Computed values

DFT (PBEsol) predicts that Fe3Sn (P6_3/mmc) (+0.5% [1-100] uniaxial strain) has a mean transverse strain ε_trans of -0.147 %.
DFT (r2SCAN) gives CaMgGe (P-62m) (+2.4% [0001] uniaxial strain) a mean transverse strain ε_trans of -0.450 %.
DFT (r2SCAN) predicts that FeIr6Cu (P4/mmm) (-1.2% [110] uniaxial strain) has a mean transverse strain ε_trans of 0.357 %.
hybrid DFT (HSE06) predicts that LiAgCrO4 (I-4) (+1.2% [001] uniaxial strain) has a mean transverse strain ε_trans of -0.541 %.
DFT (r2SCAN) predicts that B5AlP5As (P3m1) (+1.5% uniaxial strain along [11-20]) has a mean transverse strain ε_trans of -0.184 %.
DFT (PBEsol) predicts that UPSe (P4/nmm) (+2.4% [001] uniaxial strain) has a mean transverse strain ε_trans of -0.672 %.